Calculated properties

crystal	space group	functional	optical reflectivity R at 450 nm [%]	optical reflectivity R at 550 nm [%]	optical reflectivity R at 633 nm [%]	optical reflectivity R at 650 nm [%]
VO2Te	C2/m, No. 12	r2SCAN+U	58	59	60	60
Ca4Au3Si	Pmm2	r2SCAN meta-GGA	35	49	53	53
FeYSb2	P4/nmm, No. 129	r2SCAN meta-GGA	42	47	50	50
PtPdMg	Pnma, No. 62	r2SCAN meta-GGA	54	58	61	61
CuNi9Ti2	P4/mmm, No. 123	r2SCAN meta-GGA	66	63	66	67
In2PdBaSi	I4mm, No. 107	r2SCAN meta-GGA	55	57	53	53
GaZn11Sr	C2/m, No. 12	r2SCAN meta-GGA	77	77	76	76
Rh2PdSn2	P4/mbm	r2SCAN meta-GGA	39	45	45	46
CaSi3	I4/mmm, No. 139	r2SCAN meta-GGA	55	59	62	62
TaPd5Pt2	Pbam	r2SCAN meta-GGA	61	64	66	66
Ti6GeC3	P21/m, No. 11	r2SCAN meta-GGA	43	45	48	49
La2Ga3Si2	C2/m	r2SCAN meta-GGA	57	61	60	60
InAuPtTe3	Cmcm, No. 63	r2SCAN+rVV10	60	57	63	64
Ca3Au8Bi	P3m1	r2SCAN meta-GGA	54	58	62	63
BiPdSb	Pmn21, No. 31	r2SCAN+rVV10	66	66	65	65
Mn4MoTa	F-43m, No. 216	r2SCAN meta-GGA	55	56	58	58